SnCsP in P4/nmm, No. 129 was studied in GGA-PBEsol, where its unit cell volume equals 226.3 Å³ and its number of atoms in the cell equals 6. Within r²SCAN, TaSn₃Hf₁₂O₃₂ in C2, No. 5 is found to have a cell volume V of 1176 Å³ and a number of formula units Z of 2. calcium gallate (CaGa₂O₄) in P2/m, No. 10 was studied in r²SCAN, where its unit cell volume (Z = 1) equals 82.39 Å³. Within r²SCAN, Bi3SnO7 in C2221 is found to have a unit cell volume (44 atoms) of 644.2 Å³ and a volume per atom of 14.64 Å³. MgB₂C₂ in Pbcn, No. 60 was studied in r2SCAN+rVV10, where its volume of the unit cell equals 188.6 Å³ and its number of atoms in the cell equals 20. Ga₄Te₂SeS in P3m1, No. 156 was studied in PBEsol+D3(BJ), where its unit-cell volume equals 200.3 Å³, its number of formula units Z equals 1 and its volume per atom equals 25.04 Å³. ZrWS₃Se in P3m1, No. 156 was studied in rev-vdW-DF2, where its unit cell volume (Z = 1) equals 124.8 Å³. Sr2HfRuO6 in P4/mmm was studied in SevenNet-0 (machine-learned potential), where its unit cell volume (10 atoms) equals 134.5 Å³. Within r²SCAN, Ti₅Bi₂O₄ in I4/mmm, No. 139 is found to have a cell volume V (22 atoms) of 358.6 Å³. GaLiSi₂N₄ in I4̄, No. 82 was studied in r²SCAN, where its unit cell volume equals 157.1 Å³, its number of atoms in the cell equals 16 and its volume per atom equals 9.820 Å³. Within r2SCANh, TlAgMgHgS4 in I-4 is found to have a unit-cell volume (Z = 2) of 397.0 Å³. AlLuB₂O₆ in R3̄, No. 148 was studied in PET-OMAD-S (machine-learned potential), where its volume of the unit cell (hexagonal axes) equals 289.0 Å³, its number of formula units Z equals 3 and its volume per atom equals 9.633 Å³. Fe7InCN in P42/mmc was studied in MACE-MPA-0 (machine-learned potential), where its unit cell volume equals 224.2 Å³ and its number of atoms in the cell equals 20. AgPF6 in Fm-3m was studied in r²SCAN, where its conventional cell volume equals 539.8 Å³ and its number of atoms in the cell equals 32. tungsten digermanide (WGe₂) in I4/mmm, No. 139 was studied in r²SCAN, where its unit-cell volume (6 atoms) equals 90.37 Å³. NiCu₂KO₆ in Cmcm, No. 63 was studied in r²SCAN, where its unit cell volume (Z = 4) equals 539.6 Å³ and its volume per atom equals 13.49 Å³.